formula  symmetry  method  remark  result
Ta2Co2AlSb  I-42d  r2SCAN  -  unit cell volume (24 atoms) 393.6 Å³
ZrNbGa  P4/nmm  PET-MAD-S 1.6 (machine-learned potential)  -  unit cell volume (Z = 2) 115.2 Å³; volume per atom 19.19 Å³
TiAlH6  R-3  r2SCAN  doubtful: it relaxed to a cell whose proportions differ from the given one's by over 8%  unit cell volume (hexagonal axes, 24 atoms) 197.1 Å³
Mg2CdZnTe4  Cm  PET-OMAD-S (machine-learned potential)  -  unit cell volume 514.9 Å³; number of atoms in the cell 16; volume per atom 32.18 Å³
CdAl2GeN4  I-42m  WC  -  unit cell volume (16 atoms) 189.0 Å³
GdPd3  Pm-3m  PBE  -  unit cell volume (Z = 1) 71.44 Å³; volume per atom 17.86 Å³
Nb2MoTe4  P-1  r2SCAN+rVV10  -  unit cell volume (14 atoms) 332.4 Å³
Li4AgCl5  I4/m  r2SCAN  -  unit cell volume 359.6 Å³; number of formula units Z 2
ordered GaSb0.25As0.75  P-43m  BLYP  -  unit cell volume 215.7 Å³; number of atoms in the cell 8
In2Al2P3As  R3m  GFN1-xTB (tight binding)  -  unit cell volume (hexagonal axes) 576.7 Å³; number of formula units Z 3
La2Mn2O5N  C2  r2SCAN  -  unit cell volume 231.8 Å³; number of formula units Z 2
ZrNi3Zn2  P-3m1  r2SCAN  -  unit cell volume (12 atoms) 157.6 Å³